First-principles data

intermetallic TiNbRu<sub>2</sub> (R-3m) | GGA-PBE | cell volume V (hexagonal axes) 367.7 Å³ | number of formula units Z 6